Calculated properties

BaMn2Si2 [I4/mmm, No. 139]
functional: HSE06
remark: doubtful: it relaxed to a cell whose proportions differ from the given one's by over 8%
formation energy from the elements: -0.38 eV/atom

CoNi2P [P4/nmm]
functional: r2SCAN+rVV10
formation energy from the elements: -0.21 eV/atom

TiTaCo2Al4 [Pmm2]
functional: revTPSS
remark: doubtful: it includes the strain energy of another functional's geometry
formation energy from the elements: -0.31 eV/atom

V2GaC [P63/mmc, No. 194]
functional: r2SCAN
formation energy from the elements: -0.59 eV/atom